Simulation summary

At the r2SCAN meta-GGA level, Sc6Ag5Al (No. 65) shows a ρλ figure of merit along the worst transport axis of 18.3 ×10⁻¹⁶ Ω m².
According to HSE06 hybrid DFT, C18H18Br2N2 (No. 14) has a computed smallest valence-to-conduction band separation at the same k-point of 4.18 eV and a computed SOC-corrected band gap of 4.15 eV.
At the r2SCAN meta-GGA level, Ag2MgF4 (Cmmm) shows an elastic constant C44 of 10.9 GPa, an elastic constant C55 of 8.0 GPa and an elastic constant C66 of 24.8 GPa.
At the r2SCAN meta-GGA level, GaSi2 (P-3m1) shows a ρ of 3.88 g/cc, an E_hull (compound itself excluded from the hull) of 325 meV per atom, an atomization energy per atom of 3.73 eV per atom and a Fermi-level density of states of 0.35 per eV per atom.